Computed values

- CN8V9 (#187), spin-orbit: if heavy: phonons alone in r2SCAN, at 300 K ρ_ph(300 K) 25.53 μΩ·cm, r2SCAN electron mean free path at 300 K, including any spin-orbit correction 9.8 nm
- As4GaLaTh4 (#87), spin-orbit: if heavy: the Boltzmann equation for a metal (on r2SCAN's electron-phonon coupling, with PBEsol's spin-orbit correction) ρ_ph(300 K) 35.50 μΩ·cm, lowest principal value of ρ_e-ph at 300 K from r2SCAN with any correction for spin-orbit interaction 30.87 μΩ·cm, r2SCAN electrical resistivity anisotropy ratio (max/min, including any SOC correction) 1.24, r2SCAN electron mean free path at 300 K, including any spin-orbit correction 7.5 nm, Drude momentum relaxation time of electrons at 300 K in r2SCAN, with any spin-orbit coupling correction included 14.4 fs, r2SCAN resistivity of a square wire of width 8 nm at 300 K, including any spin-orbit correction 48.7 μΩ·cm
- Co6FeMn (#123): phonons alone in PBEsol, with the spins held in order, at 300 K ρ_ph(300 K) 6.31 μΩ·cm, electronic mean free path ℓ (300 K, phonon scattering only) 29.9 nm